Computed values

With r²SCAN, we obtain for MgZn2O3 (space group R3m) (gap: 3.96, wavelength: 222) an absorption coefficient at 222 nm of 15.61 per μm and a calculated Kane energy at the minimum direct band gap of 3.09 eV.